Computed values

| Formula | Space group | Case | Functional | Isomer shift against CaSnO3 or SnO2 (Sn) [mm/s] | Quadrupole splitting (Sn) [mm/s] | Field gradient Vzz (Sn) [×10²¹ V/m²] | Field gradient's asymmetry (Sn) |
|---|---|---|---|---|---|---|---|
| monoclinic Tl2In2SnCl6 | C2/m | Sn-119 Mossbauer data | r2SCAN+rVV10 | 4.38 | -0.11 | 1.31 | 0.38 |
| SnV2O6 | C2/m | 119Sn Mössbauer spectrum | r2SCAN | 0.34 | -0.93 | 11.0 | 0.37 |
| tetragonal ordered In0.5Ga0.5Sn | P4/mmm | Sn-119 Mossbauer data | r2SCAN | 2.84 | -0.18 | 2.21 | 0.08 |
| monoclinic SnAs4S7 | P2_1/m | Sn-119 Mossbauer data | r2SCAN+rVV10 | 3.47 | 0.61 | -7.37 | 0.03 |
| rhombohedral RbSnSb | R3m | Sn-119 Mossbauer data | r2SCAN+rVV10 | 2.39 | 1.28 | -15.5 | 0.00 |
| tetragonal CrSnAsO6 | P4_2nm | Sn-119 Mossbauer data | r2SCAN | 0.07 | 0.41 | -4.63 | 0.70 |
| trigonal LaBiSnO6 | P-31c | Sn-119 Mossbauer data | r2SCAN | 0.16 | -0.30 | 3.65 | 0.00 |
| cubic Cs4CaSn3Cl12 | Im-3m | Sn-119 Mossbauer data | r2SCAN+rVV10 | 4.28 | -0.39 | 4.76 | 0.00 |
| monoclinic BaGa2SnSe6 | C2/c | Sn-119 Mossbauer data | r2SCAN+rVV10 | 1.68 | -1.18 | 14.2 | 0.10 |
| RbNa2Sn2Cl7 | Imm2 | 119Sn Mössbauer spectrum | r2SCAN+rVV10 | 4.01 | 0.66 | -7.99 | 0.06 |
| tetragonal Y2Ni4Ga3Sn | P-4m2 | Sn-119 Mossbauer data | r2SCAN | 1.57 | 0.81 | -9.81 | 0.00 |
| trigonal TlCrSnBr6 | P312 | Sn-119 Mossbauer data | r2SCAN+rVV10 | 4.22 | -0.23 | 2.83 | 0.03 |
| monoclinic PtAu2Sn2Sb2 | C2/m | Sn-119 Mossbauer data | r2SCAN | 2.32 | -1.38 | 16.7 | 0.04 |
| rhombohedral Cu2Au4AlSn | R-3m | Sn-119 Mossbauer data | r2SCAN | 2.01 | -0.47 | 5.62 | 0.00 |
| hexagonal Ni2TiSn | P6_3/mmc | Sn-119 Mossbauer data | r2SCAN | 1.45 | -1.82 | 22.0 | 0.00 |
| tetragonal Cu2PdSnSe4 | I-42m | Sn-119 Mossbauer data | r2SCAN | 2.13 | 0.25 | -3.00 | 0.00 |
| HgSnTeO6 | P-31c | 119Sn Mössbauer spectrum | r2SCAN | 0.15 | -0.60 | 7.26 | 0.00 |
| Sc2SnGe | P21/m | 119Sn Mössbauer spectrum | r2SCAN | 1.89 | 1.30 | -15.5 | 0.29 |
| orthorhombic Sr5Sn2P6 | Pbam | Sn-119 Mossbauer data | r2SCAN+rVV10 | 1.54 | 0.51 | -5.83 | 0.57 |
| orthorhombic Rh2ZrSn | Pmmn | Sn-119 Mossbauer data | r2SCAN | 1.37 | -0.03 | 0.35 | 0.53 |
| monoclinic C8H4O4Sn | C2 | Sn-119 Mossbauer data | r2SCAN+rVV10 | 3.44 | 1.77 | -20.8 | 0.39 |
| hexagonal Sc6Sn2Ge | P-62m | Sn-119 Mossbauer data | r2SCAN | 1.75 | -0.57 | 6.91 | 0.00 |
| RbSn2MoF8 | P-1 | 119Sn Mössbauer spectrum | r2SCAN | 3.61 | 1.49 | -17.9 | 0.13 |
| orthorhombic BaSn2S5 | Pccn | Sn-119 Mossbauer data | r2SCAN+rVV10 | 1.22 | -0.22 | 2.59 | 0.23 |